Simulation summary

sodium thioantimonate (Na3SbS4) (space group R3c) / DFT (PBE) / mass density: 2.75 g cm⁻³ / E_compound − E_competing phases: 6 meV atom⁻¹ / cohesive energy per atom: 3.04 eV/atom
PbBiAsTe (space group P4/mmm) / vdW-DF3-opt2 / mass density: 8.39 g cm⁻³ / E_compound − E_competing phases: 123 meV atom⁻¹ / DOS at E_F: 0.10 per eV per atom
MgZn2S2Se (space group I-4m2) / DFT (PBEsol) / mass density: 3.863 g cm⁻³ / average nearest-neighbor distance: 2.375 Å / unit-cell parameter a: 3.923 Å / unit-cell edge length c: 16.66 Å / mean Mg-site bond distance (CN = 4): 2.435 Å
La2LuAlO6 (space group R-3) / DFT (r2SCAN) / mass density: 7.51 g cm⁻³ / E_compound − E_competing phases: 57 meV atom⁻¹ / cohesive energy per atom: 6.93 eV/atom
RbPb intermetallic (space group I41/acd), non-spin-polarized / r²SCAN+rVV10 / mass density: 5.71 g cm⁻³ / cohesive energy per atom: 2.32 eV/atom
copper diselenite (CuSe2O5) (space group C2/c) / DFT (r2SCAN) / mass density: 4.39 g cm⁻³ / E_compound − E_competing phases: -17 meV atom⁻¹ / cohesive energy per atom: 3.67 eV/atom
C14 HfMn2 (space group P63/mmc) / DFT (PBE) / mass density: 11.32 g cm⁻³ / E_compound − E_competing phases: -96 meV atom⁻¹ / cohesive energy per atom: 4.98 eV/atom / DOS at E_F: 1.19 per eV per atom
CoRuO4 (cobalt ruthenium oxide) (space group I41md) / r²SCAN+U / mass density: 6.47 g cm⁻³ / E_compound − E_competing phases: 35 meV atom⁻¹ / DOS at E_F: 0.36 per eV per atom
SbSeI (space group Pnma) / r²SCAN+rVV10 / mass density: 5.67 g cm⁻³ / E_compound − E_competing phases: -42 meV atom⁻¹ / cohesive energy per atom: 2.68 eV/atom; vs experimental value: density = 5.88 g/cm³ (298 K, X-ray)
YTiCoSn intermetallic (space group F-43m) / DFT (r2SCAN) / mass density: 6.70 g cm⁻³ / E_compound − E_competing phases: 739 meV atom⁻¹ / cohesive energy per atom: 4.09 eV/atom / DOS at E_F: 0.64 per eV per atom
Cs2PbHf2O6 (cesium lead hafnium oxide) (space group I4/mmm) / DFT (PBEsol) / mass density: 7.73 g cm⁻³
SrIn3Pb intermetallic (space group I-4m2) / DFT (PBEsol) / mass density: 7.01 g cm⁻³ / DOS at E_F: 0.35 per eV per atom
Li2CrH4 (lithium chromium hydride) (space group I4/mmm) / DFT (r2SCAN) / mass density: 1.69 g cm⁻³ / cohesive energy per atom: 2.40 eV/atom
VCrH2 (vanadium chromium hydride) (space group P2/m) / DFT (r2SCAN) / mass density: 5.13 g cm⁻³ / cohesive energy per atom: 3.26 eV/atom / DOS at E_F: 0.543 per eV per atom
NiMnUO6 (nickel manganese uranium oxide) (space group P312) / r²SCAN+U / mass density: 7.51 g cm⁻³
strontium iodide (SrI2) (space group Pnma) / vdW-DF3-opt2 / mass density: 4.54 g cm⁻³ / E_compound − E_competing phases: -619 meV atom⁻¹; vs experimental value: SrI2 (Pbca): density = 4.54 g/cm³ (288 to 298 K)
KMnCl3 (space group R-3c) / r²SCAN+U / mass density: 2.64 g cm⁻³; vs experimental value: KMnCl3 (tetragonal perovskite): density = 2.67 g/cm³ (flotation in toluene)
BiSiS3 (space group P21/c) / r²SCAN+rVV10 / mass density: 4.83 g cm⁻³ / cohesive energy per atom: 3.88 eV/atom
NbVF7 (space group R3) / r²SCAN+U / mass density: 3.85 g cm⁻³
MgCuAs (space group P4/nmm) / DFT (r2SCAN) / mass density: 5.50 g cm⁻³ / E_compound − E_competing phases: 22 meV atom⁻¹ / cohesive energy per atom: 3.25 eV/atom
Y2ReOs3 intermetallic (space group P63/mmc), non-spin-polarized / DFT (PBE) / mass density: 14.17 g cm⁻³ / cohesive energy per atom: 7.19 eV/atom / DOS at E_F: 1.09 per eV per atom
Rb6Po2S (space group I4/mmm) / r²SCAN+rVV10 / mass density: 3.68 g cm⁻³ / E_compound − E_competing phases: 30 meV atom⁻¹ / cohesive energy per atom: 2.53 eV/atom
Ag2VO4 (silver vanadium oxide) (space group C2/m) / DFT (r2SCAN) / mass density: 5.77 g cm⁻³ / E_compound − E_competing phases: 34 meV atom⁻¹ / cohesive energy per atom: 4.46 eV/atom
orthorhombic ruthenium ditelluride / DFT (r2SCAN) / mass density: 8.53 g cm⁻³ / E_compound − E_competing phases: -398 meV atom⁻¹ / cohesive energy per atom: 4.01 eV/atom; vs experimental value: RuTe2 (pyrite, Pa-3): density = 9.066 g/cm³
MgMnNbVO6 (space group R3) / DFT (r2SCAN) / mass density: 4.88 g cm⁻³ / cohesive energy per atom: 5.99 eV/atom
CuV3O7 (copper vanadium oxide) (space group C2) / DFT (PBE) / mass density: 4.10 g cm⁻³ / E_compound − E_competing phases: 50 meV atom⁻¹ / cohesive energy per atom: 5.84 eV/atom / DOS at E_F: 0.42 per eV per atom
B2 PdCu (space group Pm-3m), ε_biax = +3% in the (110) plane / DFT (PBEsol) / mass density: 10.52 g cm⁻³ / average nearest-neighbor distance: 2.546 Å / smallest first-neighbour distance of copper: 2.546 Å / distance from copper to the furthest atom in its first coordination sphere: 2.642 Å / ε_⊥ (normal to the (110) plane): -2.637 %
GeSi2O6 (space group I-42d) / DFT (r2SCAN) / mass density: 2.75 g cm⁻³ / E_compound − E_competing phases: 40 meV atom⁻¹ / cohesive energy per atom: 5.94 eV/atom
L10 CoPd / DFT (r2SCAN) / mass density: 10.46 g cm⁻³ / cohesive energy per atom: 4.35 eV/atom / DOS at E_F: 0.71 per eV per atom
CaTiSi2O7·3H2O (space group P1) / DFT (r2SCAN) / mass density: 2.70 g cm⁻³ / cohesive energy per atom: 5.12 eV/atom
NaTaTe2 (sodium tantalum telluride) (space group P21/m) / r²SCAN+rVV10 / mass density: 7.65 g cm⁻³ / cohesive energy per atom: 4.25 eV/atom / DOS at E_F: 0.222 per eV per atom
CsBaUZrO6 (space group P-421m) / DFT (r2SCAN) / mass density: 7.24 g cm⁻³ / E_compound − E_competing phases: 47 meV atom⁻¹ / cohesive energy per atom: 6.40 eV/atom